DFT results

Formula & Symmetry & Method & Result \\
\hline
La$_{2}$Mn$_{3}$RhP$_{4}$ & P$\bar{4}$m2, #115 & r2SCAN & energy above the hull (EAH) 52 meV atom⁻¹; cohesive energy 4.72 eV atom⁻¹; D(E$_{F}$) 0.48 per eV per atom; unenhanced Sommerfeld coefficient γ 11.3 mJ/(mol K²); density ρ 6.08 g/cm3 \\
Ta$_{2}$CrCu & Fm$\bar{3}$m, #225 & PBEsol+DMFT & Sommerfeld constant 9.268 mJ/(mol K²) \\
TiNi6Ga & P4/mmm & r2SCAN & energy above the hull (EAH) 0.0 meV atom⁻¹; cohesive energy 4.81 eV atom⁻¹; D(E$_{F}$) 0.59 per eV per atom; unenhanced Sommerfeld coefficient γ 11.20 mJ/(mol K²); density ρ 8.70 g/cm3 \\
Nb6FeNi & I4/mmm & r2SCAN & energy above the hull (EAH) 101 meV atom⁻¹; cohesive energy 5.96 eV atom⁻¹; D(E$_{F}$) 0.84 per eV per atom; unenhanced Sommerfeld coefficient γ 15.92 mJ/(mol K²); density ρ 8.53 g/cm3 \\